Computed values

Calculations on the Ti-Cr-Fe compound Ti2Cr3Fe (space group R-3m) with DFT-r2SCAN yield a mean Bader basin volume V_Bader of Ti of 10.6 Å^3, a mean Bader basin volume V_Bader of Cr of 14.4 Å^3 and a mean Bader basin volume V_Bader of Fe of 15.7 Å^3. Calculations on rubidium tungsten fluoride (Rb2WF7) (space group C2/c) with r²SCAN+U yield a mean Bader basin volume V_Bader of Rb of 26.6 Å^3, a mean Bader basin volume V_Bader of W of 9.1 Å^3 and a mean Bader basin volume V_Bader of F of 15.3 Å^3. With DFT-r2SCAN, we obtain for the Sc-Pt-Cu compound ScPt6Cu5 (space group P2/m) a mean Bader basin volume V_Bader of Sc of 8.9 Å^3, a mean Bader basin volume V_Bader of Pt of 17.8 Å^3 and a mean Bader basin volume V_Bader of Cu of 10.5 Å^3. Calculations on LaMgAu4Zn2 (space group R-3m) with DFT-r2SCAN yield a mean Bader basin volume V_Bader of La of 21.8 Å^3, a mean Bader basin volume V_Bader of Mg of 5.4 Å^3, a mean Bader basin volume V_Bader of Au of 25.3 Å^3 and a mean Bader basin volume V_Bader of Zn of 13.9 Å^3. With DFT-r2SCAN, we obtain for strontium niobium nitride (Sr5NbN5) (space group Pbcm) a mean Bader basin volume V_Bader of Sr of 19.1 Å^3, a mean Bader basin volume V_Bader of Nb of 12.8 Å^3 and a mean Bader basin volume V_Bader of N of 20.5 Å^3. Calculations on potassium magnesium chloride (K4Mg3Cl10) (space group I4/mmm) with r²SCAN+rVV10 yield a mean Bader basin volume V_Bader of K of 21.9 Å^3, a mean Bader basin volume V_Bader of Mg of 5.3 Å^3 and a mean Bader basin volume V_Bader of Cl of 31.9 Å^3. Calculations on the Au-Zn compound Au2Zn (space group Immm) with DFT-r2SCAN yield a mean Bader basin volume V_Bader of Au of 18.9 Å^3 and a mean Bader basin volume V_Bader of Zn of 11.0 Å^3. With r²SCAN+rVV10, we obtain for C8H11NO2S (space group P-1) a mean Bader basin volume V_Bader of C of 10.6 Å^3, a mean Bader basin volume V_Bader of H of 6.0 Å^3, a mean Bader basin volume V_Bader of O of 17.8 Å^3, a mean Bader basin volume V_Bader of N of 13.1 Å^3 and a mean Bader basin volume V_Bader of S of 5.5 Å^3. With r²SCAN+rVV10, we obtain for C11H10O5 (space group P21) a mean Bader basin volume V_Bader of C of 8.5 Å^3, a mean Bader basin volume V_Bader of H of 5.3 Å^3 and a mean Bader basin volume V_Bader of O of 15.7 Å^3. With DFT-r2SCAN, we obtain for Ca2NbO3N (space group Cmc21) a mean Bader basin volume V_Bader of Ca of 12.3 Å^3, a mean Bader basin volume V_Bader of Nb of 10.2 Å^3, a mean Bader basin volume V_Bader of O of 15.7 Å^3 and a mean Bader basin volume V_Bader of N of 17.0 Å^3. Calculations on barium copper fluoride (BaCuF6) (space group R-3m) with DFT-r2SCAN yield a mean Bader basin volume V_Bader of Ba of 22.4 Å^3, a mean Bader basin volume V_Bader of Cu of 6.3 Å^3 and a mean Bader basin volume V_Bader of F of 13.4 Å^3. With DFT-r2SCAN, we obtain for strontium zinc aluminum silicide (Sr2ZnAl4Si3) (space group P-4m2) a mean Bader basin volume V_Bader of Sr of 19.0 Å^3, a mean Bader basin volume V_Bader of Zn of 23.2 Å^3, a mean Bader basin volume V_Bader of Al of 11.7 Å^3 and a mean Bader basin volume V_Bader of Si of 32.6 Å^3. With r²SCAN+rVV10, we obtain for Cs6BrCl5 (space group C2/m) a mean Bader basin volume V_Bader of Cs of 40.1 Å^3, a mean Bader basin volume V_Bader of Br of 47.0 Å^3 and a mean Bader basin volume V_Bader of Cl of 39.9 Å^3. With r²SCAN+rVV10, we obtain for Cs3Sb2I9 (space group P6_3/mmc) a mean Bader basin volume V_Bader of Cs of 42.2 Å^3, a mean Bader basin volume V_Bader of Sb of 22.8 Å^3 and a mean Bader basin volume V_Bader of I of 50.4 Å^3. With DFT-r2SCAN, we obtain for SrPdPtAl2 (space group P4/nmm) a mean Bader basin volume V_Bader of Sr of 17.9 Å^3, a mean Bader basin volume V_Bader of Pd of 26.5 Å^3, a mean Bader basin volume V_Bader of Pt of 37.1 Å^3 and a mean Bader basin volume V_Bader of Al of 8.8 Å^3. Calculations on vanadium zinc carbide (V5Zn2C3) (space group R-3m) with DFT-r2SCAN yield a mean Bader basin volume V_Bader of V of 9.3 Å^3, a mean Bader basin volume V_Bader of Zn of 17.2 Å^3 and a mean Bader basin volume V_Bader of C of 10.5 Å^3. With DFT-r2SCAN, we obtain for praseodymium rhenium carbide (Pr2ReC2) (space group Pnma) a mean Bader basin volume V_Bader of Pr of 20.6 Å^3, a mean Bader basin volume V_Bader of Re of 22.2 Å^3 and a mean Bader basin volume V_Bader of C of 15.3 Å^3. Calculations on AgPd(SO4)2 (space group P-1) with DFT-r2SCAN yield a mean Bader basin volume V_Bader of Ag of 19.1 Å^3, a mean Bader basin volume V_Bader of Pd of 12.4 Å^3, a mean Bader basin volume V_Bader of S of 3.5 Å^3 and a mean Bader basin volume V_Bader of O of 13.1 Å^3. Calculations on the Sc-Co-Cu-In compound Sc2CoCuIn4 (space group Amm2) with DFT-r2SCAN yield a mean Bader basin volume V_Bader of Sc of 12.9 Å^3, a mean Bader basin volume V_Bader of Co of 17.7 Å^3, a mean Bader basin volume V_Bader of Cu of 17.8 Å^3 and a mean Bader basin volume V_Bader of In of 23.2 Å^3. With DFT-r2SCAN, we obtain for the Sc-Mg-Ag compound Sc2MgAg2 (space group P4/mbm) a mean Bader basin volume V_Bader of Sc of 12.8 Å^3, a mean Bader basin volume V_Bader of Mg of 11.0 Å^3 and a mean Bader basin volume V_Bader of Ag of 33.9 Å^3. Calculations on the Ca-Zn-Al compound Ca2Zn5Al3 (space group Ibam) with DFT-r2SCAN yield a mean Bader basin volume V_Bader of Ca of 14.5 Å^3, a mean Bader basin volume V_Bader of Zn of 22.8 Å^3 and a mean Bader basin volume V_Bader of Al of 16.2 Å^3. With r²SCAN+rVV10, we obtain for RhSeBr (space group C2/m) a mean Bader basin volume V_Bader of Rh of 15.6 Å^3, a mean Bader basin volume V_Bader of Se of 24.6 Å^3 and a mean Bader basin volume V_Bader of Br of 27.3 Å^3. Calculations on the Zr-Ni-Zn compound ZrNiZn11 (space group C2/m) with DFT-r2SCAN yield a mean Bader basin volume V_Bader of Zr of 16.0 Å^3, a mean Bader basin volume V_Bader of Ni of 13.1 Å^3 and a mean Bader basin volume V_Bader of Zn of 14.1 Å^3. With DFT-r2SCAN, we obtain for the Cr-Fe-Al compound Cr2Fe3Al3 (space group Immm) a mean Bader basin volume V_Bader of Cr of 12.5 Å^3, a mean Bader basin volume V_Bader of Fe of 17.5 Å^3 and a mean Bader basin volume V_Bader of Al of 7.0 Å^3. With r²SCAN+rVV10, we obtain for C16H10 (space group P21/c) a mean Bader basin volume V_Bader of C of 11.7 Å^3 and a mean Bader basin volume V_Bader of H of 6.7 Å^3. With DFT-r2SCAN, we obtain for alpha-EuB2O4 a mean Bader basin volume V_Bader of Eu of 18.4 Å^3, a mean Bader basin volume V_Bader of B of 1.6 Å^3 and a mean Bader basin volume V_Bader of O of 15.9 Å^3. With DFT-r2SCAN, we obtain for the Ag-Ga compound AgGa2 (space group P4/mmm) a mean Bader basin volume V_Bader of Ag of 17.8 Å^3 and a mean Bader basin volume V_Bader of Ga of 18.0 Å^3. Calculations on sodium thallium oxide (Na5TlO4) (space group Pbca) with DFT-r2SCAN yield a mean Bader basin volume V_Bader of Na of 9.3 Å^3, a mean Bader basin volume V_Bader of Tl of 23.1 Å^3 and a mean Bader basin volume V_Bader of O of 21.2 Å^3. Calculations on La6N5F (space group C2/m) with DFT-r2SCAN yield a mean Bader basin volume V_Bader of La of 20.8 Å^3, a mean Bader basin volume V_Bader of N of 16.7 Å^3 and a mean Bader basin volume V_Bader of F of 13.3 Å^3. Calculations on calcium titanium oxide (CaTi2O4) (space group Pnma) with r²SCAN+U yield a mean Bader basin volume V_Bader of Ca of 10.9 Å^3, a mean Bader basin volume V_Bader of Ti of 8.2 Å^3 and a mean Bader basin volume V_Bader of O of 12.6 Å^3. With DFT-r2SCAN, we obtain for lanthanum iron silicide (La3Fe4Si4) (space group I-43m) a mean Bader basin volume V_Bader of La of 22.0 Å^3, a mean Bader basin volume V_Bader of Fe of 13.7 Å^3 and a mean Bader basin volume V_Bader of Si of 21.8 Å^3. Calculations on RbAuBr6 (space group P-1) with r²SCAN+rVV10 yield a mean Bader basin volume V_Bader of Rb of 28.1 Å^3, a mean Bader basin volume V_Bader of Au of 22.4 Å^3 and a mean Bader basin volume V_Bader of Br of 34.8 Å^3.